Calculated properties

1. NiAs-type magnesium telluride [P63/mmc, hexagonal], +4.5% [1-100]/[11-20] shear strain: LDA lowest optical phonon at the zone centre (negative if imaginary) 95.07 cm⁻¹, mean electronic relative permittivity 9.123, long-wavelength refractive index (mean over directions) 3.021
2. NbPd2Al [P4/mmm, tetragonal], external pressure of 6 GPa: r2SCAN lowest optical phonon at the zone centre (negative if imaginary) 122.1 cm⁻¹
3. Heusler CrFe2Ga: AM05 lowest optical phonon at the zone centre (negative if imaginary) 211.1 cm⁻¹
4. Ag2LiInBr2Cl4 [P1]: PBEsol lowest optical phonon at the zone centre (negative if imaginary) 32.58 cm⁻¹, mean electronic relative permittivity 4.141, long-wavelength refractive index (mean over directions) 2.035
5. ordered Mg0.25Hg0.25Zn0.5S [R3m, rhombohedral]: r2SCAN lowest optical phonon at the zone centre (negative if imaginary) 29.31 cm⁻¹
6. ordered Cd0.25Zn0.75S0.75Te0.25 [Cm, monoclinic], -1.5% [100] uniaxial strain: Stillinger-Weber (force field) lowest optical phonon at the zone centre (negative if imaginary) 76.77 cm⁻¹
7. Ir2CuZn3 [Cmmm, orthorhombic]: r2SCAN lowest optical phonon at the zone centre (negative if imaginary) 56.79 cm⁻¹
8. Hf2WGa3 [R-3m, rhombohedral]: PET-OMAD-S (machine-learned potential) lowest optical phonon at the zone centre (negative if imaginary) 68.86 cm⁻¹
9. TiIrCdAl [F-43m, cubic]: r2SCAN lowest optical phonon at the zone centre (negative if imaginary) 103.8 cm⁻¹
10. CsYIn2Br6 [R3, rhombohedral]: PET-OMat-S (machine-learned potential) lowest optical phonon at the zone centre (negative if imaginary) 25.73 cm⁻¹
11. ordered In0.25Ga0.75As0.25Sb0.75 [P3m1, trigonal]: PET-MAD-S 1.6 (machine-learned potential) lowest optical phonon at the zone centre (negative if imaginary) 32.19 cm⁻¹
12. VFeCoSi [P4222]: PET-OMat-S (machine-learned potential) lowest optical phonon at the zone centre (negative if imaginary) 146.7 cm⁻¹
13. ordered W0.5Mo0.5O2 [R3m, rhombohedral]: r2SCAN+rVV10 lowest optical phonon at the zone centre (negative if imaginary) 29.64 cm⁻¹
14. Zn2Ga3ScO8 [R-3m]: SevenNet-0 (machine-learned potential) lowest optical phonon at the zone centre (negative if imaginary) 112.3 cm⁻¹
15. K2AgIrCl6 [P-3m1, trigonal], +0.5% [1-100] uniaxial strain: MACE-MPA-0 (machine-learned potential) lowest optical phonon at the zone centre (negative if imaginary) -30.54 cm⁻¹
16. InAlS2 [C2/c]: PBEsol lowest optical phonon at the zone centre (negative if imaginary) 25.60 cm⁻¹